compound  theory  remark  Schottky barrier Φn [eV]  Schottky barrier Φp [eV]
RhSi contact on Si(111), with Ir segregated at the interface  r²SCAN with HSE06 band edges  this method failed its lab check  0.59  0.53
PtGe2 contact on InAs(110)  r²SCAN with HSE06 band edges  this method failed a lab check: a barrier's change between two contacts on one III–V crystal; this method failed a lab check: a barrier's change between two nitrides or other such compounds on Si or Ge  -0.24  0.49
fcc Cu(110)/tetragonal InGaAs2(100) [zincblende (110)] contact  r²SCAN+rVV10 with HSE06 band edges  this method failed a lab check: a barrier's change between two metals on one substrate  0.11  0.45
orthorhombic NiGe(101)/rhombohedral CdCl2(0001) contact  r²SCAN+rVV10 with HSE06 band edges  this method failed a lab check: a barrier's change between two metals on one substrate  0.860  4.00
Pnma PtSi(100) on P63mc AlN(0001)A, fit 2  r²SCAN+rVV10 with HSE06 band edges  this method failed a lab check: a barrier's change between two metals on one substrate  2.42  3.23
Ho contact on AlP(001)  r²SCAN with HSE06 band edges  this method failed a lab check: a barrier's change between two contacts on one III–V crystal; this method failed a lab check: a barrier's change between two nitrides or other such compounds on Si or Ge; 4f levels left out  0.27  1.99
TiS2/PdS2 monolayer contact  r²SCAN+rVV10 with HSE06 band edges  this method failed a lab check: a barrier's change between two contacts, against spectra  1.57  0.670
NiBi2 contact on β-Ga2O3(100)  r²SCAN with HSE06 band edges  this method failed its lab check  0.36  3.82